First-principles data

Task: estimate the r2SCAN+rVV10 result for orthorhombic BiCSbY4 (Cmcm, no. 63).
Answer: compression modulus 71 GPa

Task: estimate the r2SCAN+rVV10 with HSE06 band edges result for F on S's site in SrSbS2F (P-1) (site 2i at 0.22 0.96 0.19).
Answer: unpaired-spin count for q = +1 0.00, unpaired-spin count for q = 0 1 and unpaired-spin count for q = -1 0.00

Task: estimate the r2SCAN+rVV10 result for monoclinic Ag4GeTe3 (Cc, no. 9).
Answer: hole effective mass along [101] 0.39 mₑ, hole effective mass along b 0.66 mₑ and hole effective mass at 20° from [10−1] 0.78 mₑ

Q: What does DFT-r2SCAN give for tetragonal Ag4Cu3 (I4mm, no. 107)?
A: The unscreened Drude plasma frequency ħω_p is 8.52 eV, the lowest bare plasma energy over all polarisations is 8.08 eV, the negative of the ratio of the real to the imaginary part of the permittivity at 633 nm is 4.1, the solar absorptivity of the opaque material is 15 %, the visible light transmission (VLT) through a 10 nm film is 51 % and the hyperbolic bandwidth is 0.00 eV.

Task: estimate the DFT-r2SCAN result for orthorhombic Ag5Al3Sr2 (Ibam, no. 72).
Answer: Sr 4d PDOS at EF (states/eV/Sr atom) 0.47, Ag 4d PDOS at EF (states/eV/Ag atom) 0.048 and Al 3p PDOS at EF (states/eV/Al atom) 0.59

Q: What does DFT-HSE06 give for monoclinic gadolinium orthotantalate (P2/c, no. 13)?
A: The calculated minimum direct band gap is 6.07 eV and the calculated band-gap energy (incl. SOC) is 5.63 eV.

Task: estimate the BEEF-vdW result for a neutral Pd vacancy (site 2 of 4) in tetragonal Nb2Pd9Zn (P4/mmm, no. 123) (24-atom cell, from the pure elements) (remark: doubtful: it includes the strain energy of another functional's geometry).
Answer: formation energy 1.93 eV

Q: What does DFT-r2SCAN give for orthorhombic GeNi6Zn5 (Cmmm, no. 65)?
A: The number of 4p electrons per germanium atom in filled states is 3.5 and the centroid of the occupied Ge 4p PDOS (EF = 0) is -4.86 eV.

Q: What does r2SCAN+rVV10 with HSE06 band edges give for a tetragonal CuInS2(110)/cubic ZnSe(110) junction?
A: The valence-band edge of CuInS2 above that of ZnSe is 0.365 eV and the conduction-band edge of CuInS2 above that of ZnSe is -0.788 eV.

Task: estimate the DFT-HSE06 result for trigonal yttrium oxyselenide (P-3m1, no. 164) (-3% uniaxial strain along [11-20]).
Answer: calculated smallest valence-to-conduction band gap at the same k-point 3.261 eV

Q: What does DFT-r2SCAN give for orthorhombic Au5BaSn2 (Immm, no. 71)?
A: The intraband plasma frequency is 4.50 eV, the rms Fermi velocity ⟨v_F²⟩^(1/2) is 7.05 ×10⁵ m/s, the bulk resistivity × electron mean free path is 18.4 ×10⁻¹⁶ Ω m², the lowest Drude plasma frequency is 4.01 eV, the maximum plasma energy ħω_p is 4.83 eV and the ρλ product along the best axis is 16.9 ×10⁻¹⁶ Ω m².

Q: What does DFT-r2SCAN give for tetragonal Cu4PdZn4 (I4/mmm, no. 139)?
A: The density of electronic states at εF is 0.29 per eV per atom.

Task: estimate the r2SCAN+rVV10 result for triclinic KSe3Si (P-1, no. 2).
Answer: mean Bader basin volume V_Bader of K 22.3 Å³, mean Bader basin volume V_Bader of Si 8.4 Å³ and mean Bader basin volume V_Bader of Se 36.7 Å³

Q: What does DFT-r2SCAN give for Ca3Ni2Ga2 (Pbcm)?
A: The mean Bader basin volume V_Bader of Ca is 15.1 Å³, the mean Bader basin volume V_Bader of Ni is 22.2 Å³ and the mean Bader basin volume V_Bader of Ga is 28.5 Å³.

Task: estimate the DFT-r2SCAN result for β-B4Dy2O9.
Answer: closest B–O contact distance 1.36 Å and closest Dy–O contact distance 2.25 Å

Q: What does r2SCAN+rVV10 give for monoclinic C16H18N2O3 (P2_1, no. 4)?
A: The closest H–O contact distance is 0.97 Å, the closest H–N contact distance is 1.01 Å, the closest C–H contact distance is 1.08 Å, the closest C–O contact distance is 1.25 Å and the C–C nearest-neighbor distance is 1.38 Å.